Calculated properties

Crystal & Symmetry & Method & Result \\
\hline
RhGe (rhodium monogermanide) & P6_3/mmc, #194 & PET-OMat-S (machine-learned potential) & unit cell volume (Z = 2) 64.82 Å³; volume per atom 16.20 Å³ \\
ZrTa2Si2 & P4/mbm, #127 & MACE-MPA-0 (machine-learned potential) & unit cell volume 163.9 Å³; number of formula units Z 2 \\